DFT results

## SrCaH4 [Pnma, No. 62]
r²SCAN shifted to the HSE06 gap results
n∞: 1.93
optical dielectric constant: 3.71
index of refraction n for 589 nm light: 1.99
birefringence Δn at long wavelengths: 0.031
optical birefringence at 589 nm: 0.040
reciprocal dispersive power: 20

## In2Al2PAs3 [R3m, No. 160]
PET-OMat-S+D3(BJ) (machine-learned potential) results
min. optical phonon freq. at Γ (imag. as negative): 38.84 1/cm

## Ba2BN2F [Pnma, No. 62], point defect C_N, 4c site (0.31, 0.25, 0.74)
DD-RSH-CAM results
(0/+) defect level above the top of the valence band: 1.57 eV
(0/+) defect level below the bottom of the conduction band: 3.27 eV
(-/0) defect level above the top of the valence band: 2.37 eV
(-/0) defect level below the bottom of the conduction band: 2.47 eV

## t-Na3SbS4
r²SCAN results
remark: signs depend on the cell's orientation
electro-optic coefficient r63: 4.55 pm/V
electro-optic coefficient r41: 3.10 pm/V

## Ag3PO4 [C2/c, No. 15], mobile electrons
r²SCAN + spin-orbit coupling results
remark: The undoped crystal's own electrons and holes change the coefficient by 10 μV/K or more up to 10¹⁸ per cm³ at 900 K, and the second set's often at heavier doping and lower temperature too. Those values hang on the gap, and on giving electrons and holes the same relaxation time. r2SCAN usually makes a gap too narrow. HSE06 gives these bands a gap of 1.76 eV
Seebeck coefficient at 300 K and a carrier concentration of 1e+18 cm⁻³: -431 μV K⁻¹
Seebeck coefficient at 300 K and a carrier concentration of 1e+19 cm⁻³: -238 μV K⁻¹
Seebeck coefficient at 300 K and a carrier concentration of 1e+20 cm⁻³: -82 μV K⁻¹

## Sc7In3 [Cmmm, No. 65]
r²SCAN+rVV10 results
bulk modulus K: 67 GPa

## CaAuSb [P63mc]
r²SCAN + spin-orbit coupling results
remark: The undoped crystal's own electrons and holes change the coefficient by 10 μV/K or more up to 10²⁰ per cm³ at 300 K, up to 10²⁰ at 600 K and up to 10²⁰ at 900 K, and the second set's often at heavier doping and lower temperature too. Those values, of which some even have their sign reversed, hang on the overlap, and on giving electrons and holes the same relaxation time. r2SCAN can close a real gap
intrinsic σ/τ along the a axis at 300 K: 23 ×10¹⁸ per Ω m s
intrinsic σ/τ along the a axis at 600 K: 28 ×10¹⁸ per Ω m s
intrinsic σ/τ along the a axis at 900 K: 33 ×10¹⁸ per Ω m s
relaxation-time-normalized electrical conductivity of the undoped crystal parallel to the c axis at 300 K: 2.6 ×10¹⁸ per Ω m s
relaxation-time-normalized electrical conductivity of the undoped crystal parallel to the c axis at 600 K: 3.2 ×10¹⁸ per Ω m s
relaxation-time-normalized electrical conductivity of the undoped crystal parallel to the c axis at 900 K: 4.5 ×10¹⁸ per Ω m s

## Mn2WSi [Fm-3m]
r²SCAN results
reflectance at 450 nm: 65 %
reflectance at 550 nm: 63 %
reflectance at 633 nm: 61 %
reflectance at 650 nm: 61 %

## Si5O(PO4)6 [R-3], F on O's site, site 18f at 0.06 0.21 0.96
HSE results
(-/+) defect level above the top of the valence band: 4.83 eV
(-/+) defect level below the bottom of the conduction band: 3.01 eV

## orthorhombic ScGe (010) on a cubic Ge (110) substrate
r²SCAN+rVV10 results
minimum distance across the interface d_min: 2.63 Å
potential step due to the interface dipole: -1.92 eV

## Mo2RhNi [Pmmm]
PET-OMat-S (machine-learned potential) results
remark: without LO-TO splitting
highest Γ-point phonon frequency: 238 1/cm

## Hf5Ga6 [Cmmm, No. 65]
r²SCAN results
electronic DOS at the Fermi energy: 0.45 per eV per atom

## CrFe2 [P-3m1, No. 164]
r²SCAN results
resistivity × MFP, worst axis: 8.79 ×10⁻¹⁶ Ω m²
spin polarisation of the current: 5 %

## AmCl5 [P-1]
r²SCAN+rVV10 results
E_f: -1.60 eV per atom

## cubic SiAs2
r²SCAN results
remark: metallic, and in good metals electrons carry most of the heat
B/G: 1.60
longitudinal wave velocity: 5.56 km s⁻¹
transverse sound velocity: 3.25 km s⁻¹
average sound speed v_avg: 3.60 km s⁻¹
Debye temperature θD: 406 K
minimum lattice contribution to the thermal conductivity: 0.96 W m⁻¹ K⁻¹

## HfS2 on Mo0.25W0.75Se2
r²SCAN+rVV10 with HSE06 band edges results
remark: this method failed a lab check: barrier for holes
Ev(Mo0.25W0.75Se2) - Ev(HfS2): 1.50 eV

## Na4InRh3O8 [R-3m]
r²SCAN results
mean atomic volume: 11.1 Å³/atom

## Cu7Ag [Pmmm, No. 47]
r²SCAN results
ΔE_ads(H2O) at the r²SCAN level: -0.50 eV
ΔE_ads(NH3) at the r²SCAN level: -0.76 eV
r²SCAN relative adsorption energy ΔΔE_ads(H2O − NH3): 0.264 eV

## NbRu2Zn [P4/mmm, No. 123]
r²SCAN results
Nb-4d N(EF) per eV per Nb atom: 0.26
Ru-4d N(EF) per eV per Ru atom: 0.50
Zn-3d N(EF) per eV per Zn atom: 0.020

## NiCuAl2 [R3m]
GGA-PBEsol results
electronic density of states near the Fermi level (within about 0.2 eV): 0.450 states/eV per atom
average electron speed at the Fermi level: 5.042 10⁵ m/s
shear modulus (VRH average): 53.67 GPa
Hill Young's modulus EH: 141.0 GPa
C11: 180.7 GPa
C12: 97.72 GPa

## C22H20N2O8 [P-1]
r²SCAN+rVV10 shifted to the HSE06 gap results
index of refraction at 31° to the b-axis for a wavelength of 589 nm: 1.51
n(589 nm) at 47° from the a axis: 1.96
refractive index (589 nm, 33° from c): 2.00

## NaLa3Te4 [I4/mmm, No. 139]
Meep, on r²SCAN+rVV10 results
polarization extinction ratio (PER) of the wire grid at 365 nm: 13.5 dB
transmission of the wire grid at 365 nm: 76 %

## MgCoF6 [R-3, No. 148]
r²SCAN+U results
volumetric mass density: 3.66 g/cm^3
E_compound − E_competing phases: -22 meV atom⁻¹

## AlSn4Sb5 [R3m, No. 160]
r²SCAN+rVV10 results
calculated band-gap energy: 0.22 eV

## BiTeBr on MoTe2
HSE06 with r²SCAN's spin-orbit shift results
remark: unreliable, as it has next to no gap
calculated energy gap of MoTe2: 1.37 eV

## orthorhombic TaVO5 (010)/hexagonal MoTe2 (0001) heterointerface
r²SCAN+rVV10 with HSE06 band edges results
Ev(TaVO5) - Ev(MoTe2): -3.10 eV
Ec(TaVO5) - Ec(MoTe2): -0.809 eV

## cubic Mo3Ga (110) on a cubic HfO2 (110) substrate, coincidence cell 2
r²SCAN+rVV10 results
minimum distance across the interface d_min: 2.13 Å
potential step due to the interface dipole: 1.17 eV

## Co21Ga2B6 [Fm-3m, No. 225], for T = 600 K
r²SCAN results
remark: metallic, and in good metals electrons carry most of the heat; the lattice part leaves out scattering by electrons, so may be too high
κL: 2.1 W m⁻¹ K⁻¹
isotopically pure lattice thermal conductivity: 2.2 W m⁻¹ K⁻¹
lattice thermal conductivity κL for 100 nm grains: 1.8 W m⁻¹ K⁻¹
lattice heat diffusivity: 0.51 mm²/s
CV: 4.10 MJ/(m³ K)
specific-heat-weighted anharmonic phonon linewidth in percent of frequency: 3.1

## K2Na2PbO4 [C2/m, No. 12]
MACE-MPA-0 (machine-learned potential) results
E_f: -1.36 eV per atom

## Ce3Ga4Cl(110) slab [I4/mcm, No. 140], Ce2Cl2 termination above Ce
r²SCAN results
workfunction: 2.34 eV

## SrTi4(PO4)6 [R-3], at 300 K
r²SCAN results
median mean free path of heat-carrying phonons: 1.7 nm
median speed of heat-carrying phonons: 2.0 km s⁻¹
median τph (heat carriers): 0.94 ps

## TaWNi6 [Pmm2], (001) surface
r²SCAN results
remark: on the second side of (001), S next to Ni, H to Ni and W
adsorption energy ΔE_ads of H2S dissociated into neighboring fragments, calculated with r2SCAN: -2.27 eV